We ran DFT-r2SCAN on lanthanum nickel copper carbide (La3Ni2Cu3C) (space group Cmcm) (ISPIN = 1) and found that its E_f is -0.10 eV/atom. We ran r²SCAN+rVV10 on Sr4Sb2O (space group I4/mmm) and found that its E_f is -1.54 eV/atom. When titanium rhodium copper silicide (TiRhCuSi2) (space group I-4m2) is calculated with DFT-r2SCAN, the E_f is -0.58 eV/atom. We ran PBEsol+D3(BJ) on Zn3PbTeSSe2 (space group Cm) and found that its E_f is -0.44 eV/atom. When VAu6Cu intermetallic (space group P4/mmm) is calculated with DFT-PBEsol, the E_f is 0.03 eV/atom. When In6Sn intermetallic (space group R-3) is calculated with DFT-r2SCAN, the E_f is 0.02 eV/atom. We ran PBEsol+D3(BJ) on CdZnPbHgS4 (space group Cm) (remark: doubtful: it includes the strain energy of another functional's geometry) and found that its E_f is -0.52 eV/atom. We ran DFT (LDA) on ordered Sn0.5Si0.25Ge0.25 (space group Imm2) and found that its E_f is 0.09 eV/atom. We ran DFT-r2SCAN on sodium cadmium scandium fluoride (NaCdScF6) (space group P42nm) and found that its E_f is -3.39 eV/atom. We ran r²SCAN+rVV10 on Cs2ReI4Br2 (space group C2/m) and found that its E_f is -0.98 eV/atom. We ran HSEsol on Cu2SiTe3 (space group Cc) and found that its E_f is -0.18 eV/atom. When alpha-bismuth triselenide is calculated with PET-MAD (a learned potential that was trained on r²SCAN), at its own relaxed structure and not DFT's, the E_f is -0.44 eV/atom. Measurements on Bi2Se3 (R-3m) find a formation enthalpy of -33.9 kcal/mol (298 K, free-energy function of solid estimated, Knudsen effusion). When Be5Zn7P8 (space group P-4m2) is calculated with DFT-r2SCAN, the E_f is -0.27 eV/atom. When MgAg2Zn3 (space group Fmmm) is calculated with DFT-r2SCAN, the E_f is -0.02 eV/atom. When VCrCo6 intermetallic (space group P-6m2) is calculated with DFT-r2SCAN, the E_f is 0.06 eV/atom. When magnesium vanadium oxide (Mg2V3O8) (space group C2/m) is calculated with r²SCAN+U, the E_f is -2.64 eV/atom. When samarium molybdenum oxide (SmMoO3) (space group Pnma) is calculated with r²SCAN+U, the E_f is -2.94 eV/atom. When Ag4Au3Zn (space group Immm) is calculated with DFT-r2SCAN, the E_f is -0.05 eV/atom. When potassium cadmium palladium fluoride (KCdPdF6) (space group Imma) is calculated with DFT-r2SCAN, the E_f is -2.18 eV/atom. When TiVB2C (space group R3m) is calculated with DFT-r2SCAN, the E_f is -0.85 eV/atom. When Rb2Tl2Br5 (space group Ima2) is calculated with r²SCAN+rVV10, the E_f is -1.27 eV/atom. When chalcopyrite lithium indium telluride (space group I-42d) is calculated with BLYP, the E_f is -0.75 eV/atom. When C17H21BrO (space group P21) is calculated with r²SCAN+rVV10, the E_f is -0.11 eV/atom. We ran r²SCAN+D3(BJ) on Mo2ReS3Se2Te (space group Cm) and found that its E_f is -0.62 eV/atom. We ran DFT-r2SCAN on AcH3F6 (space group R3m) and found that its E_f is -2.79 eV/atom. When Ga2Al4S9 (space group Cc) is calculated with DFT-r2SCAN, the E_f is -1.10 eV/atom. When Rb2SrSnTe4 (space group I-42m) is calculated with DFT (LDA) (remark: doubtful: it includes the strain energy of another functional's geometry), the E_f is -0.90 eV/atom. When Na3LaPu2Se6 (space group C2/m) is calculated with r²SCAN+rVV10, the E_f is -1.85 eV/atom. We ran r²SCAN+rVV10 on C8H14CaN4O8S2 (space group P-1) and found that its E_f is -0.77 eV/atom. When Ag5Cu4 (space group P-3m1) is calculated with r²SCAN+SOC (remark: doubtful: it includes the strain energy of another functional's geometry), the E_f is 0.09 eV/atom. When indium titanium chloride (InTi2Cl8) (space group C2/m) is calculated with r²SCAN+U+rVV10, the E_f is -1.54 eV/atom. We ran MS0 on B19 IrMo (space group Pmma) and found that its E_f is -0.34 eV/atom.